First-principles data

At the HSEsol level, LiCaBr3Cl2 (space group Pnma) shows an electronic permittivity of 4.06, a lowest optical vibration at Γ of 26 cm⁻¹ and a highest vibration at Γ, with the longitudinal shift of 402 cm⁻¹.
At the r2SCAN meta-GGA level, non-crystalline La₀.₅Ti₀.₅ (remark: a learned potential made the glass; the alloy has partly unmixed; not converged) shows a thermopower at 300 K of 1.2 μV/K.
According to r2SCAN meta-GGA, rhombohedral F6 Ga1 Sb1 (space group R-3) has a lowest optical phonon at the zone centre (negative if imaginary) of 116.6 cm⁻¹.
At the r²SCAN+rVV10 level, rhombohedral Ba3 In1 S6 Sm1 (space group R-3c) (T/K = 600) shows a frequency below which heat is carried in 100 nm grains (50%) of 44 cm-1 and a frequency below which heat is carried in 100 nm grains (90%) of 150 cm-1.